Computed values

- Y2SnS4 (space group Fd-3m): r²SCAN+rVV10 computed Eg (direct) 1.63 eV, computed energy gap including spin-orbit interaction 1.47 eV
- monoclinic Al3BN4 (space group Cm, #8): hybrid DFT (HSE06) computed Eg (direct) 5.31 eV